When XeBr2 in I4/mmm is calculated with LDA, the volume of the conventional unit cell is 234.1 Å³ and the number of formula units Z is 2.